HSE06+SOC predicts that electrons as charge carriers in SnLi2S3 (C2/c) has a highest power factor over relaxation time (300 K) of 9.1 ×10¹⁰ W/(m K² s), a highest power factor over relaxation time (600 K) of 19 ×10¹⁰ W/(m K² s) and a highest power factor over relaxation time (900 K) of 26 ×10¹⁰ W/(m K² s). DFT-HSE06 gives TiMg2GeO6 (C2/m) (fixed Mg2SiGeO6 cell) a theoretical band gap of 3.60 eV. DFT-r2SCAN predicts that Mg4AuZn (I422) has a reflectance (450 nm) of 79 %, a reflectance (550 nm) of 84 %, a reflectance (633 nm) of 85 % and a reflectance (650 nm) of 86 %. DFT-HSE06 gives NaGe3AsP2 (Pmc2_1) a theoretical band gap of 1.70 eV. DFT-PBEsol predicts that MgBaSe2 (P6_3/mmc) has an elastic constant C13 of 31.44 GPa, an elastic constant C33 of 97.43 GPa, an elastic constant C44 of 27.36 GPa, a Poisson's ratio (Hill average) of 0.291, a longitudinal speed of sound in a polycrystal of 4.032 km/s and a transverse speed of sound in a polycrystal of 2.190 km/s. DFT-r2SCAN predicts that Nb2WRh (P4/mmm) has an elastic constant (C11) of 342 GPa, an elastic constant (C12) of 204 GPa, an elastic constant (C13) of 169 GPa, an elastic constant (C33) of 352 GPa, an elastic constant (C44) of 72.2 GPa and an elastic constant (C66) of 64.0 GPa. r2SCAN+U predicts that VInCuO5 (P2_1/c) has a volume of 12.4 Å³/atom. PET-MAD-S 1.6 (machine-learned potential) gives V4AgCuC2 (P-6m2) a lowest optical phonon at the zone centre (negative if imaginary) of 57.26 cm⁻¹. DFT-HSE06 predicts that BaMgSbF7 (P21/c) has a theoretical least direct gap of 6.23 eV, a theoretical band gap with spin-orbit coupling of 6.11 eV and a theoretical least direct gap with spin-orbit coupling of 6.17 eV. DFT-r2SCAN gives L21 AlCrCo2 a nearest neighbours (Co–Al) of 2.45 Å and a nearest neighbours (Co–Cr) of 2.45 Å. DFT-r2SCAN predicts that Ti2YO5(010) surface (Pmmn) (O termination above Ti, from the bulk band edges) has a surface electron affinity of 2.47 eV. DFT-r2SCAN gives TiTaNb2Co8 (P-4m2) (remark: doubtful) a largest spin moment on one atom of 1.434 μB.